Calculations on C₆MoSi₂Ta₂W in Cm with HISS yield a density of electronic states g(E) within roughly 0.4 eV on either side of the Fermi level of 0.241 states/eV per atom.
Calculations on a neutral Sr vacancy in Sr3IrN3 in P63/m (28-atom cell) with DFT-PBEsol yield a density of electronic states g(E) within roughly 0.4 eV on either side of the Fermi level of 0.646 states/eV per atom.
Calculations on Nb₉TaZr in Cm with WC yield a density of electronic states g(E) within roughly 0.4 eV on either side of the Fermi level of 1.450 states/eV per atom.
Calculations on HfPd₂PtTe₈ in P3m1 with DFT-r2SCAN yield a density of electronic states g(E) within roughly 0.4 eV on either side of the Fermi level of 0.383 states/eV per atom.
With DFT-PBEsol, we obtain for the Arᵢ (q = 0) defect in Al₄FeSc₂Si₂ in I4/mmm (36 atoms/cell) (remark: doubtful: it relaxed to a cell whose proportions differ from the given one's by over 8%) a density of electronic states g(E) within roughly 0.4 eV on either side of the Fermi level of 0.425 states/eV per atom.
Calculations on Co₈CuHf₃ in R3m with DFT-r2SCAN yield a density of electronic states g(E) within roughly 0.4 eV on either side of the Fermi level of 0.856 states/eV per atom, a spin polarization around the Fermi energy of -48.02 % and a largest atomic spin magnetic moment of 1.603 μB.
Calculations on Bi substituting for Ta (next to 4 Ta and 12 V) in HfTa3V8 in P3m1 (16.7% Bi) with r2SCAN+D3(BJ) yield a density of electronic states g(E) within roughly 0.4 eV on either side of the Fermi level of 1.129 states/eV per atom.
With DFT-HSE06, we obtain for the V_N (q = 0) defect in CMoNTi in P3 (36 atoms/cell) a density of electronic states g(E) within roughly 0.4 eV on either side of the Fermi level of 0.281 states/eV per atom.
With DFT-PBEsol, we obtain for Y2Cr3FeCo2C2 in Fmmm (remark: not the ground state) a density of electronic states g(E) within roughly 0.4 eV on either side of the Fermi level of 1.009 states/eV per atom, a spin polarization around the Fermi energy of -14.74 %, a Hill shear modulus of 82.56 GPa, an isotropic Young's modulus in the Voigt–Reuss–Hill (VRH) scheme of 213.6 GPa, a highest Gamma-point phonon wavenumber of the calculated cell of 636.9 cm^-1 and a largest atomic spin magnetic moment of 1.251 μB.
Calculations on the Ge_B defect in B₂BaO₆Sc in R-3 (1 in every 8 substituted) with v2-sregTM yield a density of electronic states g(E) within roughly 0.4 eV on either side of the Fermi level of 0.406 states/eV per atom.
With DFT-r2SCAN, we obtain for AlC₄RuZr₆ in P-6m2 a density of electronic states g(E) within roughly 0.4 eV on either side of the Fermi level of 0.340 states/eV per atom.
With DFT-HSE06, we obtain for Hf substituting for La (16-fold site) in La3Ir7Pt2 in C2/m (1 in 9) a density of electronic states g(E) within roughly 0.4 eV on either side of the Fermi level of 0.547 states/eV per atom.